Calculated properties

| Formula | Symmetry | Functional | Pressure coefficient of the highest-frequency mode [cm-1/GPa] | Grüneisen parameter γ_i of the highest-wavenumber mode | Minimum Grüneisen coefficient of vibrational modes with wavenumbers of at least 50 cm-1 | K [GPa] |
|---|---|---|---|---|---|---|
| CaCu₂Ge₂ | I4/mmm | DFT-r2SCAN | 5.4 | 2.05 | 1.74 | 88 |
| K₂HgO₂ | I4/mmm | DFT-r2SCAN | 6.3 | 0.32 | -0.8 | 32 |
| ordered TiGe₀.₅Si₁.₅ | Pmmn | DFT-r2SCAN | 4.7 | 1.43 | 0.95 | 124 |
| LiNiO2 | C2/m | r2SCAN+U | 2.6 | 0.56 | 0.56 | 132 |